At the r2SCAN with HSE06 band edges level, chlorine at the oxygen position in Ti2Ca3O7 in Cmc2_1 (8b (0.2, 0.19, 0.52)) (remark: further charges may be stable) shows a (+1/0) donor level above the valence band of 4.06 eV and a (+1/0) donor level below the conduction band of 0.00 eV.

At the r2SCAN+rVV10 with HSE06 band edges level, ML GeSe in contact with MoSi2(110) (remark: this method failed a lab check: a barrier's change between two contacts, against spectra) shows a Schottky barrier to the conduction band of 0.768 eV and a Schottky barrier to the valence band of 1.102 eV.

According to r2SCAN+U, CrAlMgO4 in Imma has an antiferromagnetic-to-paramagnetic transition temperature of 17 K, a mean-field transition temperature T_MF of 69 K and a Curie–Weiss temperature of -78 K.

At the r²SCAN level, NbNaKOF5 in Pna2_1 shows an ε_∞ of 2.12, an ionic dielectric constant of 3.45, a refractive index of 1.46, a linear birefringence of 0.039, a normal-incidence reflectivity from ε_∞ of 0.035 and an α_el of 9.23 Å³ per formula unit.

At the r2SCAN+rVV10 level, MgGdCsSe3 in Cmcm shows a net spin moment of 0.00 μB/atom.

According to r2SCAN + SOC, conduction electrons in ZnCdTe2 in Cm has a (PF/τ)_max (300 K) of 1.3 ×10¹⁰ W/(m K² s), a (PF/τ)_max (600 K) of 4.2 ×10¹⁰ W/(m K² s) and a (PF/τ)_max (900 K) of 10 ×10¹⁰ W/(m K² s).

According to r²SCAN, La2Ni9Si in Cmmm has a net spin moment of 0.12 μB/atom.

At the r2SCAN+U+rVV10 level, Mn3ZnO10 in P1 shows a B/G ratio of 1.60, a compressional wave velocity of 4.65 km s⁻¹, a v_t of 2.71 km s⁻¹, a mean sound velocity v_m of 3.01 km s⁻¹, a Debye temperature T_D of 384 K and a glass limit of κ_lat of 1.0 W/(m K).

According to r2SCAN with HSE06 band edges, N on S's site in Ag2MgSiS4 in I-4 (remark: further charges may be stable) has an unpaired electron number in the q = 0 state of 1 and an unpaired electron number in the q = -1 state of 0.00.

At the r²SCAN level, the C–N antisite pair in magnesium carbodiimide (MgCN2) in R-3m (charge: 0) shows a defect formation energy E_form of a closely spaced antisite pair of 3.10 eV.

At the r2SCAN + SOC level, La4SrBaO8 in Pmc2_1 shows an energy separation of the spin-split valence bands of 21 meV, an α (VB spin splitting) of 0.21 eV Å and a conduction-band spin splitting of 0.00 meV.

According to r²SCAN, AgPuF6 in R-3 has a ΔE_hull of 57 meV atom⁻¹, a cohesive energy of 4.30 eV/atom, a density of 5.25 g cm⁻³ and a heat of formation with spin-orbit effects included of -2.919 eV/atom.